Computed values

Ba2Si3O8 (space group P2_1/c, monoclinic), P substituting for Si, crystallographic site 4e at (0.15, 0.18, 0.39), synthesis conditions most favoring the defect
functional: r2SCAN with HSE06 band edges
remark: further charges may be stable
defect formation energy at mid-gap: 0.15 eV

La2Au3Cu (space group Pmm2), Ni substituting for Au (next to 3 Au), 1 in 12
functional: WC
mean density of states in a window of roughly ±0.4 eV centred on EF: 0.685 states/eV per atom

Nb3SI4Cl3 (space group P3m1, trigonal)
functional: r2SCAN+rVV10
energy above hull (E_hull): 1 meV per atom
atomization energy per atom: 4.17 eV atom⁻¹
mass density: 5.03 g/cc
formation enthalpy with spin-orbit coupling: -1.145 eV atom⁻¹

YZr2Pb (space group Cmcm)
functional: r²SCAN
volume: 26 Å^3/atom